Sc5HfAl3 in P63/mcm by r²SCAN → resistivity times mean free path along worst axis 43.4 ×10⁻¹⁶ Ω m², spin polarisation of current 9 %
Fe$_{2}$IrPt$_{6}$ in Fmmm, #69 by r²SCAN → resistivity times mean free path along worst axis 16.0 ×10⁻¹⁶ Ω m²
SrAg$_{2}$In in P6$_{3}$/mmc, #194 by r²SCAN → resistivity times mean free path along worst axis 23.1 ×10⁻¹⁶ Ω m²
Ca$_{4}$YMg$_{5}$ in P4/mmm, #123 by r²SCAN → resistivity times mean free path along worst axis 15.6 ×10⁻¹⁶ Ω m², spin polarisation of current -6 %
Zr$_{3}$Cu$_{2}$Zn in Cmmm, #65 by r²SCAN → resistivity times mean free path along worst axis 19.4 ×10⁻¹⁶ Ω m², spin polarisation of current -26 %
WNi$_{6}$Zn in P4/mmm, #123 by r²SCAN → resistivity times mean free path along worst axis 47.1 ×10⁻¹⁶ Ω m²
Y$_{2}$PtAu in P2$_{1}$/m, #11 by r²SCAN → resistivity times mean free path along worst axis 24.9 ×10⁻¹⁶ Ω m²
Er$_{2}$RuIn in P4/mmm, #123 by r²SCAN → resistivity times mean free path along worst axis 21.0 ×10⁻¹⁶ Ω m²